Computed values

Calculations on Pb(NH3)2F2 (C2/m) with r2SCAN+rVV10 yield a ΔE_f of -0.9 eV atom⁻¹.
Calculations on CaSr₂Se₃ (P3̄m1) with r2SCAN+rVV10 yield a shear elastic modulus of 32.5 GPa, an elastic modulus of 79.8 GPa, a ν of 0.23, a volumetric mass density of 4.34 g/cm3, a bulk modulus B of 48.9 GPa and a universal anisotropy index A^U of 0.56.
With r2SCAN, we obtain for MgSe (Cmmm) a magnetization M of 0.0 Bohr magnetons per atom.
With r2SCAN+U, we obtain for Ag2FeNpO6 (C2/m) a volume per atom of 12 Å^3/atom.
With HSE06+D3(BJ), we obtain for Sn₃Hf₂S₉Se (Cm) a calculated smallest valence-to-conduction band gap at the same k-point of 1.961 eV.
Calculations on InBiSeS₂ (P2₁/m) with r2SCAN shifted to the HSE06 gap with spin–orbit coupling yield a refractive index extrapolated to infinite wavelength of 3.27, a high-frequency dielectric constant ε_∞ of 10.7, an optical constant n at 589 nm of 3.88, a birefringence Δn at long wavelengths of 0.380, an optical anisotropy Δn (589 nm) of 0.642 and a threshold energy for direct absorption of 1 per micrometer of 1.50 eV.
With r2SCAN+rVV10, we obtain for NpPb₂Cs₃Te₆ (C2/m) a largest sphere-integrated spin magnetisation of 3.17 μ_B.
With r2SCAN+rVV10, we obtain for InSrAs (Pnma) (temperature: 300 K) a third- to second-order force ratio F_3/F_2 in percent at classical thermal displacements of 22, a percentage contribution of four-phonon processes to the scattering of heat-carrying phonons of 10 and a Wigner coherence term as a percentage of total κ_L of 7.
With r2SCAN+rVV10 and r2SCAN, we obtain for MoWSe₄ (P6̄m2) a maximum squared thickness-shear coupling factor of 1.8 %, a maximum effective transverse piezoelectric stress constant of a clamped thin film of 0.54 C/m² and a maximum thin-film energy harvesting figure of merit of 2.1 GPa.
With r2SCAN+rVV10 shifted to the HSE06 gap, we obtain for C₅H₅Br₅ (P2₁/c) a refractive index extrapolated to infinite wavelength of 1.82, a high-frequency dielectric constant ε_∞ of 3.31, an optical constant n at 589 nm of 1.85, a birefringence Δn at long wavelengths of 0.075, an optical anisotropy Δn (589 nm) of 0.083 and a V-number of 36.
Calculations on KCaBiCl6 (P-31c) with r2SCAN shifted to the HSE06 gap with spin–orbit coupling yield an ordinary refractive index at 589 nm of 1.89 and a RI at 589 nm (along c) of 1.85.
With PET-OMAD-S (machine-learned potential), we obtain for YInNa₂I₆ (R3) an isotropic shear modulus μ (Hill approximation) of 4.50 GPa, a Hill-averaged Young's modulus of 12.12 GPa, a C11 of 18.17 GPa, a C12 of 10.28 GPa, a C13 of 10.80 GPa and a C33 of 18.74 GPa.
Calculations on Ir₆Ru₅Co (Immm) with r2SCAN yield an average Bader volume of Co of 9.8 Å^3, an average Bader volume of Ru of 12.8 Å^3 and an average Bader volume of Ir of 15.1 Å^3.
Calculations on In₅TlBr₆ (C2/m) with r2SCAN+rVV10 yield a ΔE_f of -0.7 eV atom⁻¹.
Calculations on Ni₂Tl₂KF₇ (I4/mmm) with r2SCAN+U yield a Ni-projected spin moment magnitude from a calculation with spin-orbit coupling of 1.73 μ_B.
With r2SCAN+rVV10 with HSE06 band edges, we obtain for a sulfur vacancy in BaGeSiS₄ (P2₁/m) (4f position, fractional coordinates 0.29, 0.5, 0.59, optimal growth conditions for forming this defect) (remark: further charges may be stable) a defect formation enthalpy with the Fermi energy at midgap of 1.72 eV.
Calculations on InTl₃Cl₆ (P4₂/m) with r2SCAN+rVV10 yield a distance between the nearest indium and chlorine atoms of 2.52 Å and a distance between the nearest thallium and chlorine atoms of 3.15 Å.
Calculations on FeCrF6 (R-3) with r2SCAN+U yield a phonon cutoff frequency of 667 cm⁻¹, a highest zone-center longitudinal optical phonon frequency of 667 cm⁻¹, a first moment of the normalized phonon density of states of 316 cm⁻¹, a Debye temperature from the mean lattice vibrational frequency of 606 K, a largest gap in the vibrational density of states (VDOS) of 55 cm⁻¹ and a zero-point energy of 58.7 meV/atom.
Calculations on La₅Si₃ (I4/mcm) with r2SCAN yield a d(log moment)/d(log volume) of 1.70 and a bulk modulus B of 52.2 GPa.
With r2SCAN+rVV10, we obtain for BiCaTlCl₆ (P3̄1c) an energy above the convex hull of 33 meV/atom, an atomization energy per atom of 3.41 eV atom⁻¹, a volumetric mass density of 3.85 g/cm3 and a DFT+SOC formation energy of -1.674 eV atom⁻¹.
With r2SCAN, we obtain for AlPSeS₃ (P1) (temperature: 300 K) a 50% quantile of the κ_L-weighted phonon frequency distribution of 49 cm⁻¹ and a 90% quantile of the κ_L-weighted phonon frequency distribution of 122 cm⁻¹.
With r2SCAN, we obtain for InRhF6 (R-3) (at 600 K) an a-axis lattice thermal conductivity of 3.4 W/m·K, a lattice contribution to the b-axis thermal conductivity of 3.4 W/m·K and a lattice thermal conductivity along [001] of 5.0 W/m·K.
With PBEsol, we obtain for PdMoNb (P4/nmm) (biaxially strained by +1% in the (001) plane) a lowest q = 0 optical phonon frequency ν_opt (minus sign if imaginary) of 100.9 cm⁻¹.
With r2SCAN, we obtain for Fe₂Sc₃Ge₃ (Cmcm) an elastic stiffness C11 of 165 GPa, an elastic stiffness C12 of 109 GPa, an elastic stiffness C13 of 56.7 GPa, an elastic stiffness C22 of 139 GPa, an elastic stiffness C23 of 41.1 GPa and an elastic stiffness C33 of 207 GPa.